lanthanum yttriate (P2/c) by HSE06 hybrid DFT (remark: doubtful: it includes the strain energy of another functional's geometry) → energy of formation -3.58 eV per atom
C17H14O3 (P-1) by r2SCAN+rVV10 → energy of formation -0.13 eV per atom
K2PbPuS4 (P2/m) by r2SCAN+rVV10 → energy of formation -1.47 eV per atom
ErCo2B2 (I4/mmm) by r2SCAN meta-GGA → energy of formation -0.56 eV per atom
ZnAu2Cl8 (C2/c) by r2SCAN+rVV10 → energy of formation -0.74 eV per atom
Pb4SnSTe2Se2 (C2/m) by r2SCAN meta-GGA → energy of formation -0.52 eV per atom
TiPN3 (Amm2) by r2SCAN meta-GGA → energy of formation -0.97 eV per atom
Y2VAsO8 (I-4m2) by mBEEF → energy of formation -3.02 eV per atom
K2ZnPbO4 (P2/m) by DFT-LDA (remark: doubtful: it includes the strain energy of another functional's geometry) → energy of formation -1.54 eV per atom
AlGa3S4I4 (Cm) by r2SCAN meta-GGA (remark: doubtful: it includes the strain energy of another functional's geometry) → energy of formation -0.86 eV per atom
Rh6CuNiAl4 (I4/mmm) by GGA-PBEsol → energy of formation -0.70 eV per atom
NaInSnO4 (P4122) by HSE06 hybrid DFT → energy of formation -1.69 eV per atom
Rb3Nb2S11 (C2/c) by GGA-PBEsol → energy of formation -0.90 eV per atom
CaBiO3 (P21/c) by r2SCAN meta-GGA → energy of formation -2.00 eV per atom
K2AgAuS2 (C2/m) by r2SCANh → energy of formation -0.86 eV per atom
KBaHgSb (P-43m) by GGA-PBEsol → energy of formation -0.66 eV per atom
Mn5Pt6Cu (Immm) by r2SCAN meta-GGA → energy of formation -0.68 eV per atom
PuHIBr (R3m) by r2SCAN+rVV10 → energy of formation -1.38 eV per atom
GeCu3O4 (Pc) by optPBE-vdW (remark: doubtful: it includes the strain energy of another functional's geometry) → energy of formation -0.91 eV per atom
Na6Si3OS8 (P21/c) by rVV10 → energy of formation -1.25 eV per atom
Cs2K2Mg4SbP3 (I4mm) by PET-OMat-S (machine-learned potential) → energy of formation -0.60 eV per atom
Cu3In2Sn3 (R-3m) by GGA-PBEsol → energy of formation 0.20 eV per atom
Ti2FeZn3 (P63/mmc) by r2SCAN meta-GGA → energy of formation -0.19 eV per atom
Sc2PdSn2 (C2/m) by r2SCAN meta-GGA → energy of formation -0.75 eV per atom